tetragonal ThOSe (P4/nmm, tetragonal); r2SCAN+rVV10, harmonic, at constant volume; C_v (r2SCAN, harmonic, T = 298 K): 66.9 J/(mol K); vs experimental value: heat capacity = 72.75 J/(mol K) (PbFCl type, 300 K)
orthorhombic Sr3CuGe2 (Pnma, orthorhombic); r2SCAN+rVV10, harmonic, at constant volume; C_v (r2SCAN, harmonic, T = 298 K): 145.8 J/(mol K)
hexagonal ZnWN2 (P63mc, hexagonal); r2SCAN, harmonic, at constant volume; C_v (r2SCAN, harmonic, T = 298 K): 72.4 J/(mol K)
Na2Ca(PO4)F (P21/c); r2SCAN, harmonic, at constant volume; C_v (r2SCAN, harmonic, T = 298 K): 167.4 J/(mol K)
Sn5Se7 (C2/m); r2SCAN+rVV10, harmonic, at constant volume; C_v (r2SCAN, harmonic, T = 298 K): 290 J/(mol K)
tetragonal Tc5Si3 (I4/mcm, tetragonal); r2SCAN, harmonic, at constant volume; C_v (r2SCAN, harmonic, T = 298 K): 176.8 J/(mol K)
monoclinic Li2SnO3 (C2/c), element: Li; r2SCAN, harmonic, at constant volume; C_v (r2SCAN, harmonic, T = 298 K): 116.4 J/(mol K)
monoclinic Bi3SbSe6 (P21/m, monoclinic); r2SCAN+rVV10, harmonic, at constant volume; C_v (r2SCAN, harmonic, T = 298 K): 243 J/(mol K)
trigonal MnCo3Ge2 (P-3m1, trigonal); r2SCAN, harmonic, at constant volume; C_v (r2SCAN, harmonic, T = 298 K): 138.0 J/(mol K)
Ca2PdGa3 (Cm); r2SCAN, harmonic, at constant volume; C_v (r2SCAN, harmonic, T = 298 K): 143.4 J/(mol K)
tetragonal Ba3ScHfZrO8F (P4mm, tetragonal); r2SCAN, harmonic, at constant volume; C_v (r2SCAN, harmonic, T = 298 K): 314 J/(mol K)
orthorhombic Ba2Sb2O7 (Imma, orthorhombic); r2SCAN, harmonic, at constant volume; C_v (r2SCAN, harmonic, T = 298 K): 218 J/(mol K)
LuHfN2 (R-3m); r2SCAN, harmonic, at constant volume; C_v (r2SCAN, harmonic, T = 298 K): 79.6 J/(mol K)
tetragonal HfO2; r2SCAN, harmonic, at constant volume; C_v (r2SCAN, harmonic, T = 298 K): 56.7 J/(mol K); vs experimental value: HfO2 (phase not stated): heat capacity = 60.25 J/(mol K) (298.15 K)
monoclinic LiMg2Si4N7 (P21, monoclinic); r2SCAN, harmonic, at constant volume; C_v (r2SCAN, harmonic, T = 298 K): 204 J/(mol K)
orthorhombic Sc3SbTe2 (Immm, orthorhombic); r2SCAN+rVV10, harmonic, at constant volume; C_v (r2SCAN, harmonic, T = 298 K): 143.4 J/(mol K)